Calculated properties

r2SCAN+U predicts that Tl$_{3}$PbCu$_{2}$F$_{9}$ in C2 has an energy above hull of 26 meV/atom, a density of 7.53 g/cm³ and a formation energy with spin-orbit coupling of -1.974 eV/atom.
DFT-r2SCAN predicts that Ca$_{2}$MgP$_{2}$ in Cmc2$_{1}$ has an energy above hull of 0.0 meV/atom, a cohesive energy of 3.78 eV/atom and a density of 2.35 g/cm³.